DFT results

Sn₈Ge₄PbSi₃ (Pm, no. 6)
functional: PBEsol
average bond length from Si to its 4 closest atoms: 2.580 Å
average bond length from Pb to its 4 closest atoms: 2.766 Å